Simulation summary

| formula | space group | functional | result |
|---|---|---|---|
| CaMg$_2$NSb | P4/mmm, tetragonal | r²SCAN | mean force-constant self-term for Ca 132 N/m; mean force-constant self-term for Mg 79 N/m; mean force-constant self-term for Sb 96 N/m; mean force-constant self-term for N 138 N/m |
| F$_4$Rh | Fdd2, orthorhombic | r²SCAN | mean force-constant self-term for Rh 667 N/m; mean force-constant self-term for F 166 N/m |
| α-AgGaO2 | R-3m | r²SCAN | mean force-constant self-term for Ag 142 N/m; mean force-constant self-term for Ga 269 N/m; mean force-constant self-term for O 222 N/m |
| Ag$_5$AuF$_8$ | I-4, tetragonal | r²SCAN | mean force-constant self-term for Ag 55 N/m; mean force-constant self-term for Au 489 N/m; mean force-constant self-term for F 83 N/m |
| Cu$_7$Mn | Fm-3m, cubic | r²SCAN | mean force-constant self-term for Mn 151 N/m; mean force-constant self-term for Cu 108 N/m |
| FeMg$_7$O$_{16}$Si$_4$ | P-1, triclinic | r²SCAN+U | mean force-constant self-term for Mg 166 N/m; mean force-constant self-term for Fe 187 N/m; mean force-constant self-term for Si 749 N/m; mean force-constant self-term for O 295 N/m |
| Te$_5$Zr | Cmcm, orthorhombic | r²SCAN+rVV10 | mean force-constant self-term for Zr 180 N/m; mean force-constant self-term for Te 89 N/m |
| H$_4$MnN$_2$O$_4$S | Pccn, orthorhombic | r²SCAN | mean force-constant self-term for Mn 133 N/m; mean force-constant self-term for N 755 N/m; mean force-constant self-term for H 278 N/m; mean force-constant self-term for S 1211 N/m; mean force-constant self-term for O 347 N/m |
| Ca$_3$Gd$_4$O$_9$ | R3, rhombohedral | r²SCAN | mean force-constant self-term for Ca 122 N/m; mean force-constant self-term for Gd 249 N/m; mean force-constant self-term for O 136 N/m |
| CeInPt | P-62m, hexagonal | r²SCAN | mean force-constant self-term for Ce 92 N/m; mean force-constant self-term for Pt 77 N/m; mean force-constant self-term for In 99 N/m |
| HgO$_2$Zn | Pna2$_1$, orthorhombic | r²SCAN | mean force-constant self-term for Hg 222 N/m; mean force-constant self-term for Zn 177 N/m; mean force-constant self-term for O 193 N/m |
| Al$_2$CrS$_4$ | I-4, tetragonal | r²SCAN | mean force-constant self-term for Al 208 N/m; mean force-constant self-term for Cr 109 N/m; mean force-constant self-term for S 153 N/m |